Computed values

| Compound | Space group | Method | Calculated VBM–CBM gap [eV] |
|---|---|---|---|
| monoclinic Sr4Bi4Mn2Nb4O23 | No. 12 | r²SCAN+U | 1.22 |
| monoclinic Cs2UO2(NO3)4 | No. 14 | HSE06 | 4.04 |